Simulation summary

Calculations on MgCd5S4Te2 (P1) with PBEsol yield a lowest Γ-point phonon frequency excluding acoustic modes (imaginary reported as negative) of 35.76 1/cm.
Calculations on beta-beryllium monoxide (ε_[100] = +3%, uniaxial) with LDA yield a lowest Γ-point phonon frequency excluding acoustic modes (imaginary reported as negative) of 189.2 1/cm, an average electronic part of the relative permittivity of 3.022 and a direction-averaged n(0) of 1.738. In the lab, unstrained BeO (P63mc) shows an electronic permittivity of 2.9 (square of refractive index) and a refractive index of 1.724 (at 589 nm).
With PBEsol, we obtain for lanthanum yttriate (P3m1) ((0001) biaxial strain, ε = -1.5%) a lowest Γ-point phonon frequency excluding acoustic modes (imaginary reported as negative) of 119.3 1/cm, an average κL at 300 K of 5.230 W/m·K, a 300 K lattice thermal conductivity (LTC) transverse to the c axis of 5.227 W/m·K, a lattice thermal conductivity κL along c at 300 K of 5.236 W/m·K and a lattice thermal conductivity (κxx + κyy + κzz)/3 at 300 K with one isotope per element of 5.231 W/m·K.
Calculations on ditin trisulfide (C2/m) with LDA yield a lowest Γ-point phonon frequency excluding acoustic modes (imaginary reported as negative) of 61.62 1/cm.
Calculations on tricalcium dinitride (P-3m1) (+2.4% (10-10) biaxial strain, out-of-plane dimension fixed) with r2SCAN yield a lowest Γ-point phonon frequency excluding acoustic modes (imaginary reported as negative) of 105.6 1/cm.
With PBEsol, we obtain for Hg2Ge2P3As (C2) a lowest Γ-point phonon frequency excluding acoustic modes (imaginary reported as negative) of 34.26 1/cm.
With BEEF-vdW, we obtain for Cs2SnBr4I2 (I4/mmm) a lowest Γ-point phonon frequency excluding acoustic modes (imaginary reported as negative) of 16.00 1/cm.
With r2SCAN, we obtain for TlCu3O2 (thallium copper oxide) (P2) (at p = 5 GPa) a lowest Γ-point phonon frequency excluding acoustic modes (imaginary reported as negative) of 16.53 1/cm.
With PET-MAD-S 1.6 (machine-learned potential), we obtain for VGe (vanadium germanide) (P2_13) (with the lattice vectors of RuGe) a lowest Γ-point phonon frequency excluding acoustic modes (imaginary reported as negative) of 115.3 1/cm.
With PBEsol, we obtain for intermetallic IrRh2In3 (Cmmm) a lowest Γ-point phonon frequency excluding acoustic modes (imaginary reported as negative) of 82.59 1/cm.
Calculations on ZrNbAs (zirconium niobium arsenide) (I4/mmm) (+1.6% (001) biaxial strain, out-of-plane dimension fixed) with HSE06 yield a lowest Γ-point phonon frequency excluding acoustic modes (imaginary reported as negative) of 112.7 1/cm.
Calculations on Rb4HClBr2 (P2/m) (ε_[001] = -3%, uniaxial) with CHGNet 0.3.0+D3(BJ) (machine-learned potential) yield a lowest Γ-point phonon frequency excluding acoustic modes (imaginary reported as negative) of 20.63 1/cm.
With HSE06, we obtain for SrScZn4 (Pmmm) (on the lattice of CaScZn4) a lowest Γ-point phonon frequency excluding acoustic modes (imaginary reported as negative) of 86.78 1/cm.
With SevenNet-l3i5 (machine-learned potential), we obtain for intermetallic BaMgAl3 (I-4m2) (ε_[100] = -1%, uniaxial) a lowest Γ-point phonon frequency excluding acoustic modes (imaginary reported as negative) of 86.62 1/cm.
With PBEsol, we obtain for CaRuO4 (calcium ruthenium oxide) (I4_1/a) a lowest Γ-point phonon frequency excluding acoustic modes (imaginary reported as negative) of 41.90 1/cm.
Calculations on BaSiSb2O8 (C2/m) with SevenNet-0 (machine-learned potential) yield a lowest Γ-point phonon frequency excluding acoustic modes (imaginary reported as negative) of 34.66 1/cm.